Calculated properties

Crystal & Symmetry & Functional & Result \\
\hline
hexagonal La2 O9 Si3 & No. 176 & r²SCAN & rms vibrational amplitude of lanthanum in the c direction at 298 K 0.085 Å; rms vibrational amplitude of lanthanum in a direction perpendicular to c at 298 K 0.091 Å; rms vibrational amplitude of silicon in the c direction at 298 K 0.078 Å; rms vibrational amplitude of silicon in a direction perpendicular to c at 298 K 0.076 Å; rms vibrational amplitude of oxygen in the c direction at 298 K 0.112 Å; rms vibrational amplitude of oxygen in a direction perpendicular to c at 298 K 0.100 Å \\
rhombohedral Br6 Cu2 Hf1 & No. 148 & r2SCAN+rVV10 & Cu–Br nearest-neighbor distance 2.36 Å; Hf–Br nearest-neighbor distance 2.62 Å \\
WS$_2$ (0001)/rhombohedral LaAlO$_3$ (0001) heterojunction & - & r2SCAN+rVV10 with HSE06 band edges & valence band offset of WS$_2$ with respect to LaAlO$_3$ 1.79 eV; conduction band offset of WS$_2$ with respect to LaAlO$_3$ -1.95 eV \\
HfMoN2 & Pnma & r²SCAN & MFP below which phonons contribute 50% of κ$_{lat}$ at 300 K (r²SCAN, BTE) 45.8 nm; Γ$_{4ph}$/Γ$_{total}$ of heat-carrying phonons at 300 K (r2SCAN, BTE) 2.7 % \\